Computed values

compound; symmetry; theory; bulk modulus [GPa]
cubic Ga8BiAs7; F-43m; r2SCAN+rVV10; 69